- Sr7AuGa16Te16Se16 (P2), (101) surface: DFT-r2SCAN surface energy per unit area 0.22 J m-2
- ZrRuSi on 3C-SiC(001): DFT-r2SCAN interface energy 2.14 J m-2
- MoSeBr (F-43m): DFT-r2SCAN energy above the hull (EAH) 30 meV atom⁻¹, cohesion energy 3.92 eV per atom, mass density 6.31 g/cc
- Cs2Ce2TeS3 (P3m1, No. 156): r2SCAN+rVV10 calculated minimum direct band gap 0.71 eV
- CsHg2Np3Cl12 (C2/m, No. 12): r2SCAN+U average volume of cesium atoms by Bader partitioning 34.8 Å^3, average volume of mercury atoms by Bader partitioning 40.9 Å^3, average volume of neptunium atoms by Bader partitioning 20.1 Å^3, average volume of chlorine atoms by Bader partitioning 34.4 Å^3
- Er6Zn23Ge (Fm-3m, No. 225): DFT-r2SCAN 5d-projected electron count per Er site in the occupied bands 2.9, centre of gravity of the occupied Er 5d states with respect to the Fermi energy -2.20 eV, 3d-projected electron count per Zn site in the occupied bands 10, centre of gravity of the occupied Zn 3d states with respect to the Fermi energy -7.61 eV, 4s-projected electron count per Ge site in the occupied bands 1.3, centre of gravity of the occupied Ge 4s states with respect to the Fermi energy -8.23 eV
- V5Te8(001) surface (C2/m, No. 12), top layer Te, then 2 Te and, on the other side, top layer Te, then 2 V: r2SCAN+rVV10 γ_avg 0.86 J m-2, mean surface stress (fxx + fyy)/2 (tension positive) 0.5 N/m
- Cr5Se8(11-1) surface (C2/m, No. 12), top layer Se, then Se, Cr, Cr and 2 Se: DFT-r2SCAN sphere-integrated magnetic moment of the topmost chromium atoms 2.83 μ_B
- Mn4O7 (P-1, No. 2): HSE06, on the structure from r2SCAN, of the electrons alone, at long wavelengths refr. index 2.544, n_max − n_min 0.365
- Sr3HfO5 (P-1): DFT-r2SCAN E_form -3.30 eV per atom
- Ba8PN2 (C2/m, No. 12): r2SCAN+rVV10 volume per atom 52.2 A^3/atom
- YMgScSe4 (Imma, No. 74), T/K = 600: r2SCAN+rVV10 κ_lat 2.7 W/(m·K), monoisotopic lattice thermal conductivity 2.7 W/(m·K), lattice thermal conductivity κL for 100 nm grains 1.8 W/(m·K), phonon thermal diffusivity 1.7 mm²/s, heat capacity at constant volume (Cv) 1.56 MJ/(m³ K), heat-capacity-weighted anharmonic phonon linewidth as a percentage of frequency 2.8
- WTlOBr4 (C2/m, No. 12), +1.6% biaxial strain in (100), no Poisson relaxation: r2SCAN+rVV10 near-Fermi-level density of states (DOS, window half-width ≈ 0.2 eV) 0.876 states/eV per atom, direction-averaged in-plane stress σip (positive for tension) 2.322 GPa
- C10H14MgN4O8 (P-1, No. 2): r2SCAN+rVV10 energy above the hull (EAH) 213 meV atom⁻¹, cohesion energy 4.77 eV per atom, mass density 1.71 g/cc
- CaYCuAu (Amm2, No. 38): DFT-r2SCAN total DOS at the Fermi energy calculated with SOC 0.66 per eV per atom
- CuAu3Te2(0001) surface (R-3m, No. 166), top layer half a layer of Cu, then Te, from the bulk band edges: r2SCAN+rVV10 valence band maximum below the vacuum level 5.02 eV
- ordered Cd0.5Zn0.5Se (I-42d, No. 122), selenium interstitial, optimal growth conditions for forming the defect: r2SCAN+rVV10 with HSE06 band edges E_form (EF at midgap) 1.86 eV
- BaMg4In2 (R-3m): DFT-r2SCAN electronic DOS at the Fermi energy 0.40 per eV per atom
- Cu6CoSnS8 (F-43m, No. 216): DFT-r2SCAN Vzz(Cu) -0.65 ×10²¹ V/m², copper electric field gradient (EFG) asymmetry parameter 0.58, Cu quadrupolar coupling magnitude 3.44 MHz, highest-frequency Cu NQR line 1.81 MHz, Vzz(Co) 0.00 ×10²¹ V/m², Vzz(Sn) 0.00 ×10²¹ V/m²
- ZrTi2Rh2In3 (Amm2, No. 38): DFT-r2SCAN E_form -0.58 eV per atom
- LiBa2Si3 (Fddd, No. 70), free carriers (electrons): r2SCAN + SOC (remark: The undoped crystal's own electrons and holes change the coefficient by 10 μV/K or more up to 10¹⁸ per cm³ at 300 K, up to 10²⁰ at 600 K and up to 10²⁰ at 900 K, and the second set's often at heavier doping and lower temperature too. Those values hang on the gap, and on giving electrons and holes the same relaxation time. r2SCAN usually makes a gap too narrow. HSE06 gives these bands a gap of 0.34 eV) thermoelectric power at 900 K and a carrier density of 1e+18 cm⁻³ -71 uV/K, thermoelectric power at 900 K and a carrier density of 1e+19 cm⁻³ -78 uV/K, thermoelectric power at 900 K and a carrier density of 1e+20 cm⁻³ -138 uV/K, thermoelectric power at 900 K and a carrier density of 1e+21 cm⁻³ -145 uV/K
- WTcIr2 (Cmcm, No. 63): DFT-r2SCAN dNN(Tc–Ir) 2.70 angstrom, dNN(W–Ir) 2.71 angstrom
- m-ZrO2, defect pair of substitutional niobium on the zirconium site and substitutional carbon on the oxygen site: PBE0 (3+/-) charge transition level above the VBM 3.10 eV, (-/2-) charge transition level above the VBM 5.19 eV
- FePd5(110) surface (Cmmm, No. 65), top layer half a layer of Fe, then Pd: DFT-r2SCAN scalar surface stress ½ Tr f (positive if tensile) 1.4 N/m
- LiAcSi (P63/mmc, No. 194): DFT-r2SCAN colour parameter L* 72, colour parameter a* 4, b* value 10, C* 11
- Ca2ZnBiN (P4/mmm, No. 123): DFT-r2SCAN colour parameter L* 68, colour parameter a* -2, b* value -5, C* 5
- Sr2IrPd3Ge4 (P-4m2, No. 115): DFT-r2SCAN interband ε2 at 3 eV 5.3, interband ε2 at 5 eV 6.5
- cubic CdTe(110)/cubic PbTe(110) interface, fit 2: r2SCAN+rVV10 with HSE06 band edges VBM of CdTe relative to PbTe -0.288 eV, CBM of CdTe relative to PbTe 0.618 eV; vs experiment: the interface of PbTe with CdTe: valence band offset = 0.135 eV (in size, (111) face, PbTe on CdTe(111)B, photoemission), conduction band offset = 1.145 eV (in size, (111) face, PbTe on CdTe(111)B, photoemission)
- WO3 (P-421m), S on O's site, site 4e at 0.24 0.74 0.51: DFT-HSE06 (remark: further charges may be stable; The perfect crystal gains by a distortion that a defect or a carrier set off in another calculation, so it is probably unstable at 0 K, and these numbers are for the undistorted form) (4+/0) charge transition level above the VBM 2.17 eV, (4+/0) charge transition level below the CBM 0.31 eV
- RbPuF4 (Pnma, No. 62): r2SCAN+U Vzz(Rb) 3.81 ×10²¹ V/m², rubidium electric field gradient (EFG) asymmetry parameter 0.80, Rb quadrupolar coupling magnitude 12.3 MHz, highest-frequency Rb NQR line 6.77 MHz
- ZrTi2Ga (P4/mmm): DFT-r2SCAN Vzz(Zr) 0.85 ×10²¹ V/m², zirconium electric field gradient (EFG) asymmetry parameter 0.00, Zr quadrupolar coupling magnitude 3.63 MHz, highest-frequency Zr NQR line 1.09 MHz, Vzz(Ti) -2.43 ×10²¹ V/m², titanium electric field gradient (EFG) asymmetry parameter 0.25
- CdSSe (Se content 18.75%)/MgSe heterojunction on a (110) InP substrate: HSE06 + SOC CBM of MgSe relative to CdS0.8125Se0.1875 1.218 eV, VBM of CdS0.8125Se0.1875 relative to MgSe 0.402 eV, calculated Eg(CdS0.8125Se0.1875) 1.914 eV, calculated Eg(MgSe) 3.533 eV